DFT results

Crystal; Symmetry; Case; Functional; Result
Nb3Ru5Ni4; Pmmm; -1% biaxial strain in the (100) plane; MS-B86bl; D(E) averaged from about 0.4 eV below to about 0.4 eV above EF 0.752 states/eV per atom
Ba3Pt8Zn; R3m; -; r2SCAN meta-GGA; density of states at the Fermi energy 0.35 per eV per atom
PbSnTeSe; P21/m; -; TASK; theoretical direct band gap 0.941 eV
LaAuAl; C2/m; -; r2SCAN meta-GGA; theoretical VBM–CBM gap 0.0 eV